DFT results

formula  space group  functional  volume [Å³/atom]
CSc<sub>2</sub>Si  C2/c  r2SCAN  16.6